Computed values

Formula	Space group	Functional	450 nm reflectance [%]	550 nm reflectance [%]	633 nm reflectance [%]	650 nm reflectance [%]
BaCu4Si2	No. 140	r²SCAN	43	40	37	37
SrLaAuGe	No. 216	r²SCAN	63	61	52	50
La2Sc2Ge2H	No. 139	r²SCAN	42	45	46	47
Pd6BiSe2	No. 107	r²SCAN	53	58	59	58
V2RhPd2	I4/mmm	r²SCAN	63	63	65	66
Hf3CuZn2	No. 123	r²SCAN	52	54	54	54
Ca2AgZn2P3	No. 194	r²SCAN	45	37	35	34
V2CrPtN	P4/mmm	r²SCAN	50	56	58	58